First-principles data

Within HSE06, cadmium mercury zinc selenide (CdHgZn2Se4) (space group P-42m) (+4.5% shear strain between [110] and [001]) is found to have a wavenumber of the lowest-lying optical phonon at the Brillouin zone centre (negative if imaginary) of 34.96 cm-1.
Within r²SCAN, In2PBi (space group R3m) (on the lattice of In2PSb) is found to have a wavenumber of the lowest-lying optical phonon at the Brillouin zone centre (negative if imaginary) of 15.61 cm-1.